CuGeTm in P6_3/mmc by r²SCAN → formation enthalpy -0.75 eV atom⁻¹
LiO8(011) in P2/m, terminated by O over O, O and Li by r2SCAN+rVV10 → WF 5.27 eV
As2Li3Y(10-10) in P-3m1, 10.9 Å thick film by GGA-PBEsol (remark: doubtful: the gap is so narrow that the bands may be crossed or inverted) → calculated energy gap 0.10 eV
Cu2Mg5Sr in Immm by r²SCAN → bulk modulus 41 GPa